r2SCAN + spin-orbit coupling predicts that hole carriers in AlInP2 (space group P-4m2) has a Seebeck coefficient α for a doping density of 1e+18/cm³ at 900 K of 682 μV K⁻¹, a Seebeck coefficient α for a doping density of 1e+19/cm³ at 900 K of 485 μV K⁻¹, a Seebeck coefficient α for a doping density of 1e+20/cm³ at 900 K of 294 μV K⁻¹ and a Seebeck coefficient α for a doping density of 1e+21/cm³ at 900 K of 140 μV K⁻¹.
r2SCAN+rVV10 gives AgTmTe2 (space group P-3m1) an electron effective mass of 0.52 m0.
DFT (r2SCAN) gives W2TbTlO8 (space group C2/c) a hole effective mass along b of 1.3 m0, a hole mass 5° off [10−1] of 1.5 m0 and a hole mass 21° off [101] of 1.8 m0.
r2SCAN with hybrid band edges gives amorphous AlNdO3 on 4H-SiC (remark: a learned potential made the glass; 4f levels left out) a valence band offset ΔEv (positive if lower in AlNdO3) of 2.125 eV.
DFT (LDA) predicts that orthorhombic platinum silicide (compare: elements) has a calculated Kohn–Sham gap in the local-density approximation (LDA) of 0.00 eV. Experimentally, it has a band gap of 0 eV (B31, a metal, no gap).
hybrid DFT (HSE06) predicts that CoPt (space group Pmma) (at 20 GPa) has a magnetic moment per atom of 1.27 μB per atom. When CoPt (L1_0, P4/mmm) at ambient pressure is measured, the saturation moment per atom is 0.95 μB (sample only partially ordered, neutron diffraction).
DFT (r2SCAN) gives MnTbSi (space group P4/nmm) a ρλ along the worst axis of 79.1 ×10⁻¹⁶ Ω m².
DFT (r2SCAN) gives AuSr3Ba (space group Pm-3m) a volume-specific absorption cross-section σ_abs/V of a small sphere in H₂O (400–700 nm) of 48 μm²/μm³ and a volume-specific absorption cross-section σ_abs/V of a small sphere in H₂O (700–1350 nm) of 8.8 μm²/μm³.
BLYP predicts that Cr2K3P3S12 (space group P21/c) (remark: it relaxed far from the starting structure) has a ΔHf of -0.76 eV atom⁻¹.
r2SCAN+rVV10 gives Fr2BiInI6 (space group Fm-3m) an E above hull of 31 meV/atom, a mass per unit volume of 5.30 g/cc and an energy of formation including the spin-orbit interaction of -1.000 eV atom⁻¹.
hybrid DFT (HSE06) predicts that KSnBi (space group P63mc) has a calculated band gap of 0.14 eV.
DFT (r2SCAN) gives yttrium metaphosphate (space group C2221) a phonon free energy Fph(50 K) of 98 meV/atom, a phonon free energy Fph(100 K) of 97 meV/atom, a phonon free energy Fph(200 K) of 89 meV/atom, a phonon free energy Fph(298 K) of 76 meV/atom, a phonon free energy Fph(600 K) of 4 meV/atom and a phonon free energy Fph(1000 K) of -141 meV/atom.
r2SCAN+U+rVV10 predicts that V2K3Cl9 (space group P63/mmc) (remark: Some of its fitted couplings may be false, so none of these values can be relied on) has a Curie–Weiss temperature of 1.3 K.
DFT (r2SCAN) gives GaMgCe(10-10) surface (space group P-62m) (outermost layer Ce, subsurface Ga) an electron work function of 2.84 eV.
DFT (r2SCAN) gives BiTeO3F (space group Pca21) a maximum polar-mode LO frequency ωLO of 767 cm-1.
DFT (r2SCAN) gives MoIrO6(101) surface (space group P21/c) an electron work function of 7.05 eV.
DFT (r2SCAN) gives IrCaO4(100) surface (space group P21) (outermost layer O, subsurface O and CaIr) an isotropic surface stress f (tensile positive) of 1.8 N/m.
r2SCAN+U gives Pu2KF8 (space group C2/m) a Pu atomic magnetic moment μ(Pu) of 4.02 μB.
r2SCAN+U gives MoCsP2O7 (space group P21/c) a K0 of 60 GPa.
DFT (r2SCAN) gives SbO2F (space group Cc) an energy of the nonpolar reference structure relative to the polar phase of 275 meV/atom.
hybrid DFT (HSE06) predicts that interstitial Sc in wolframite-type ScTaO4 (space group P2/c) has a ZPL for capture of a valence-band hole (initial charge state +2) of 4.37 eV, a Franck–Condon shift for hole capture at charge +2 of 0.69 eV, a mean phonon energy Eph for capture of a hole by the +2 charge state of 73 meV, a S (Huang–Rhys, lower bound) for h⁺ capture at q = +2 of 9.5, a classical hole capture barrier (q = +2) of 4.87 eV and a PL peak position for radiative hole capture by the +2 charge state of 3.68 eV.
DFT (r2SCAN) gives In5Mg6Sb (space group P2/m) an average Bader volume of Mg of 8.2 Å³, an average Bader volume of In of 37.0 Å³ and an average Bader volume of Sb of 41.4 Å³.
DFT (r2SCAN) gives V3TiB8 (space group P6/mmm) a ΔHf of -0.86 eV atom⁻¹.
r2SCAN+rVV10 predicts that C5H8N4O3 (space group P21) has a calculated band gap of 2.64 eV.
r2SCAN+rVV10 predicts that C12H14BrCuN2 (space group P-1) has an electron effective mass of 3.90 m0.
PET-OMat-S (machine-learned potential) gives MnFe6Ga6 (space group Immm) a ΔHf of -0.15 eV atom⁻¹.
DFT (r2SCAN) predicts that Ni2Co2MgY (space group Imm2) has a maximum cobalt nuclear quadrupole resonance (NQR) frequency of 7.20 MHz, a principal component of the electric field gradient at the nickel site of 3.93 ×10²¹ V/m², a quadrupole asymmetry parameter for nickel of 0.44, a Ni NQCC (absolute value) of 15.4 MHz and a maximum nickel nuclear quadrupole resonance (NQR) frequency of 7.95 MHz.
DFT (r2SCAN) gives Mg2Au (space group I4/mcm) a K0 of 67 GPa.
r2SCAN + spin-orbit coupling predicts that conduction-band electrons in Mg4P6N12Se (space group I-43m) has a Seebeck coefficient α for a doping density of 1e+18/cm³ at 900 K of -542 μV K⁻¹, a Seebeck coefficient α for a doping density of 1e+19/cm³ at 900 K of -345 μV K⁻¹ and a Seebeck coefficient α for a doping density of 1e+20/cm³ at 900 K of -164 μV K⁻¹.
HSE06 + spin-orbit coupling predicts that cinnabar-type HgSe (space group P3221) has an undoped electrical conductivity over relaxation time at 900 K of 0.0016 ×10¹⁸ per Ω m s.
r2SCAN with HSE06 band edges predicts that the Pb(Ti) defect in pre-perovskite lead titanate (remark: further charges may be stable) has a ZPL for capture of a valence-band hole (initial charge state -2) of 2.10 eV, a Franck–Condon shift for hole capture at charge -2 of 0.88 eV, a mean phonon energy Eph for capture of a hole by the -2 charge state of 51 meV, a S (Huang–Rhys, lower bound) for h⁺ capture at q = -2 of 17.4, a classical hole capture barrier (q = -2) of 0.42 eV and a PL peak position for radiative hole capture by the -2 charge state of 1.22 eV.
PBEsol + spin-orbit coupling gives osmium (space group P63/mmc) an ωp of 8.1 eV, an rms Fermi velocity √⟨v_F²⟩ of 0.76 ×10⁶ m/s, a D(EF) including both spins of 0.60 per eV per atom, an electron–phonon mass-enhancement parameter λ of 0.40, an electron–phonon transport coupling constant λtr of 0.45 and a median phonon energy weighted by α_tr²F(ω)/ω of 20 meV. Experimentally, it has an electron–phonon coupling constant of 0.39 (by McMillan's formula).